DFT results

* Pt3Rh2Cr (space group #8): PBEsol+DMFT coefficient of the T-linear term in the electronic heat capacity 31.278 mJ/(mol K²)
* PdTeI2 (space group #11): PBEsol+DMFT coefficient of the T-linear term in the electronic heat capacity 0.624 mJ/(mol K²)